Computed values

O8S2V in P1, #1
functional: r2SCAN+U
density-of-states mass of conduction electrons: 5.0 m₀
conduction-band effective DOS at 300 K: 2.8e+20 cm⁻³
energy separation to the next conduction band of the same spin: 0.02 eV
E_CBM(opposite spin) − E_CBM: 0.91 eV
effective mass of a hole (m*h): 38 m₀
hole density-of-states effective mass: 9.8 m₀

Fe3GaSc2 in R-3m, #166
functional: r2SCAN + spin-orbit coupling
mL(Sc) with spins along the c direction: -0.003 μB
orbital moment μL of Sc for spins parallel to the a axis: -0.001 μB

Ga2In4Mg5 in Pbam, #55
functional: DFT (r2SCAN)
first-neighbor distance r(In–Ga): 2.75 Å
first-neighbor distance r(Mg–Ga): 2.83 Å
first-neighbor distance r(Mg–In): 3.08 Å

hcp Gd
functional: DFT (r2SCAN)
d(log moment)/d(log volume): 0.03
bulk modulus of elasticity: 37.9 GPa
experiment: bulk modulus = 38.3 GPa (298 K, isothermal)

AuBa6Rh in C2/m, #12
functional: r2SCAN+rVV10
Ba 5p PDOS per atom integrated over occupied states: 6.0
occupied Ba 5p band center relative to the Fermi level: -14.34 eV
Rh 4d PDOS per atom integrated over occupied states: 9.1
occupied Rh 4d band center relative to the Fermi level: -1.98 eV
Au 5d PDOS per atom integrated over occupied states: 9.8
occupied Au 5d band center relative to the Fermi level: -4.87 eV

YB12 in Fm-3m
functional: DFT (r2SCAN)
formation enthalpy: -0.27 eV/atom

BaFe2S3 in Pm, #6, Ba 3d core level, reference: barium, in space group 229
functional: DFT (r2SCAN)
binding energy relative to the valence band maximum: 780.47 eV
core-level shift (CLS): -0.03 eV
initial-state contribution to the binding energy shift: -1.34 eV
final-state contribution to the core-level shift: 1.31 eV

Hf5TaFe4 in P4/mmm
functional: DFT (r2SCAN)
first-neighbor distance r(Hf–Fe): 2.70 Å
first-neighbor distance r(Hf–Ta): 3.01 Å